First-principles data

r2SCAN predicts that tetragonal Au4LaPd2 (I4/mmm, No. 139) has an asymmetry parameter η of the La EFG tensor of 0.00, an electric field gradient Vzz at Pd of -3.77 ×10²¹ V/m² and an asymmetry parameter η of the Pd EFG tensor of 0.00.
r2SCAN predicts that cubic CaS4Sc2 (Fd-3m, No. 227) has an asymmetry parameter η of the S EFG tensor of 0.00, an absolute value of eQV_zz/h at the sulfur nucleus of 3.10 MHz and a frequency of the uppermost S NQR line of 1.55 MHz.
r2SCAN gives Hf2Hg (I4/mmm) an asymmetry parameter η of the Hf EFG tensor of 0.00.
r2SCAN predicts that tetragonal B2IrN2NiY2 (P-4m2, No. 115) has an asymmetry parameter η of the B EFG tensor of 0.64, an electric field gradient Vzz at N of 0.61 ×10²¹ V/m² and an asymmetry parameter η of the N EFG tensor of 0.58.
r2SCAN gives cubic Hg4N6O19Pb2 (Fd-3m, No. 227) an asymmetry parameter η of the Pb EFG tensor of 0.00.
r2SCAN gives tetragonal FeRuTiV (P4mm, No. 99) an asymmetry parameter η of the Fe EFG tensor of 0.00, an electric field gradient Vzz at Ru of 1.69 ×10²¹ V/m², an asymmetry parameter η of the Ru EFG tensor of 0.00, an absolute value of eQV_zz/h at the ruthenium nucleus of 18.8 MHz and a frequency of the uppermost Ru NQR line of 5.64 MHz.
r2SCAN predicts that orthorhombic AuHfSi (Cmcm, No. 63) has an asymmetry parameter η of the Hf EFG tensor of 0.76, an absolute value of eQV_zz/h at the hafnium nucleus of 434 MHz, a frequency of the uppermost Hf NQR line of 87.2 MHz and an electric field gradient Vzz at Si of -1.96 ×10²¹ V/m².
r2SCAN gives tetragonal BIrRu2Y (P4/mmm, No. 123) an asymmetry parameter η of the B EFG tensor of 0.00.
r²SCAN+U gives quadruple perovskite CaCu3Mn4O12 an asymmetry parameter η of the Mn EFG tensor of 0.00, an absolute value of eQV_zz/h at the manganese nucleus of 9.02 MHz, a frequency of the uppermost Mn NQR line of 2.71 MHz, an electric field gradient Vzz at O of -9.60 ×10²¹ V/m², an asymmetry parameter η of the O EFG tensor of 0.66 and an absolute value of eQV_zz/h at the oxygen nucleus of 5.94 MHz.
r2SCAN gives tetragonal MnPt12Sn3 (P4/mmm, No. 123) an asymmetry parameter η of the Mn EFG tensor of 0.00, an absolute value of eQV_zz/h at the manganese nucleus of 1.15 MHz and a frequency of the uppermost Mn NQR line of 0.346 MHz.
r2SCAN gives filled skutterudite Co4P12Yb an asymmetry parameter η of the P EFG tensor of 0.85.
r2SCAN gives tetragonal MnPt6Sb (P4/mmm, No. 123) an asymmetry parameter η of the Mn EFG tensor of 0.00, an absolute value of eQV_zz/h at the manganese nucleus of 1.44 MHz, a frequency of the uppermost Mn NQR line of 0.431 MHz, an electric field gradient Vzz at Sb of 2.58 ×10²¹ V/m² and an asymmetry parameter η of the Sb EFG tensor of 0.00.